{"formula": "La3Y2Si2O12", "sg": "C2/m", "xc": "SevenNet-0 (machine-learned potential)", "remark": "doubtful: the cell and its end members may not have kept one structure", "ΔH_mix relative to Y5Si2O12 (C2/m) and La5Si2O12 (C2/m) [meV atom⁻¹]": 2.912}